DFT results

WC-type molybdenum monophosphide (MoP) / r2SCAN, quasi-harmonic to first order, at constant pressure, with the electrons' part, if any / heat capacity at constant pressure at 300 K (r2SCAN) 43.0 J/(mol K)
BaZr(BO3)2 [R-3] / r2SCAN, quasi-harmonic to first order, at constant pressure / heat capacity at constant pressure at 300 K (r2SCAN) 165 J/(mol K)
epsilon-iron(III) oxyhydroxide (FeO(OH)) [Pmn21, #31] / r2SCAN+rVV10, quasi-harmonic to first order, at constant pressure / heat capacity at constant pressure at 300 K (r2SCAN) 62.4 J/(mol K) [measured: FeO(OH) (goethite, Pnma): heat capacity = 74.32 J/(mol K)]
RbNbWO6 [P41] / r2SCAN, quasi-harmonic to first order, at constant pressure, with the electrons' part, if any / heat capacity at constant pressure at 300 K (r2SCAN) 172.8 J/(mol K)
SrPt3Al2 [P6/mmm, #191] / r2SCAN, quasi-harmonic to first order, at constant pressure, with the electrons' part, if any / heat capacity at constant pressure at 300 K (r2SCAN) 143.4 J/(mol K)
Mg5B6O14 [P-1, #2] / r2SCAN, quasi-harmonic to first order, at constant pressure, with the electrons' part, if any / heat capacity at constant pressure at 300 K (r2SCAN) 370 J/(mol K)
zinc blende ZnSe / r2SCAN, quasi-harmonic to first order, at constant pressure, with the electrons' part, if any / heat capacity at constant pressure at 300 K (r2SCAN) 47.6 J/(mol K) [measured: heat capacity = 49 J/(mol K) (polycrystal, CVD)]
zinc-blende CdSe [F-43m] / r2SCAN+rVV10, quasi-harmonic to first order, at constant pressure / heat capacity at constant pressure at 300 K (r2SCAN) 48.2 J/(mol K) [measured: CdSe (P63mc): heat capacity = 48.8 J/(mol K) (300 K)]
BaCu2SeS [I4mm, #107] / r2SCAN, quasi-harmonic to first order, at constant pressure, with the electrons' part, if any / heat capacity at constant pressure at 300 K (r2SCAN) 127.0 J/(mol K)
NaCaC2N [Cm, #8] / r2SCAN, quasi-harmonic to first order, at constant pressure / heat capacity at constant pressure at 300 K (r2SCAN) 93.0 J/(mol K)
sulvanite-type copper tantalum sulfide (Cu3TaS4) / r2SCAN, quasi-harmonic to first order, at constant pressure, with the electrons' part, if any / heat capacity at constant pressure at 300 K (r2SCAN) 183.2 J/(mol K)
cobalt triphosphide skutterudite (CoP3) / r2SCAN, quasi-harmonic to first order, at constant pressure, with the electrons' part, if any / heat capacity at constant pressure at 300 K (r2SCAN) 80.8 J/(mol K)
Na4MgBi2 [R3m, #160] / r2SCAN+rVV10, quasi-harmonic to first order, at constant pressure / heat capacity at constant pressure at 300 K (r2SCAN) 177.8 J/(mol K)
Mg3Rh4As [Im-3m, #229] / r2SCAN, quasi-harmonic to first order, at constant pressure, with the electrons' part, if any / heat capacity at constant pressure at 300 K (r2SCAN) 188.8 J/(mol K)
GdY(PO4)2 [I-4m2, #119] / r2SCAN, quasi-harmonic to first order, at constant pressure, with the electrons' part, if any / heat capacity at constant pressure at 300 K (r2SCAN) 200 J/(mol K)
K4OBr2 [C2/m, #12] / r2SCAN, quasi-harmonic to first order, at constant pressure, with the electrons' part, if any / heat capacity at constant pressure at 300 K (r2SCAN) 179.9 J/(mol K)
antiperovskite Ni3InN / r2SCAN, quasi-harmonic to first order, at constant pressure / heat capacity at constant pressure at 300 K (r2SCAN) 113.0 J/(mol K)
Co2AlSi [Fm-3m] / r2SCAN, quasi-harmonic to first order, at constant pressure, with the electrons' part, if any / heat capacity at constant pressure at 300 K (r2SCAN) 88.0 J/(mol K)
RuSbAs [Pmn21, #31] / r2SCAN, quasi-harmonic to first order, at constant pressure / heat capacity at constant pressure at 300 K (r2SCAN) 70.5 J/(mol K)
trigonal dilithium hexafluorozirconate (Li2ZrF6) / r2SCAN, quasi-harmonic to first order, at constant pressure, with the electrons' part, if any / heat capacity at constant pressure at 300 K (r2SCAN) 192.6 J/(mol K)
NbBeB [I41md, #109] / r2SCAN, quasi-harmonic to first order, at constant pressure, with the electrons' part, if any / heat capacity at constant pressure at 300 K (r2SCAN) 48.9 J/(mol K)
orthorhombic CsCu5S3 / r2SCAN, quasi-harmonic to first order, at constant pressure, with the electrons' part, if any / heat capacity at constant pressure at 300 K (r2SCAN) 221.4 J/(mol K)
barium disulfide (BaS2) [C2/c, #15] / r2SCAN+rVV10, quasi-harmonic to first order, at constant pressure / heat capacity at constant pressure at 300 K (r2SCAN) 70.5 J/(mol K)
trigonal trimagnesium diarsenide (Mg3As2) / r2SCAN, quasi-harmonic to first order, at constant pressure / heat capacity at constant pressure at 300 K (r2SCAN) 119.0 J/(mol K)
Ba3Ho4O9 [R-3c, #167] / r2SCAN, quasi-harmonic to first order, at constant pressure, with the electrons' part, if any / heat capacity at constant pressure at 300 K (r2SCAN) 347 J/(mol K)
Sc2Ni2Sn [P4/mbm, #127] / r2SCAN, quasi-harmonic to first order, at constant pressure, with the electrons' part, if any / heat capacity at constant pressure at 300 K (r2SCAN) 123.5 J/(mol K)
BaCu2TiSe4 [P2/c, #13] / r2SCAN, quasi-harmonic to first order, at constant pressure, with the electrons' part, if any / heat capacity at constant pressure at 300 K (r2SCAN) 192.0 J/(mol K)
PrAgSn [P63mc, #186] / r2SCAN, quasi-harmonic to first order, at constant pressure, with the electrons' part, if any / heat capacity at constant pressure at 300 K (r2SCAN) 75.3 J/(mol K)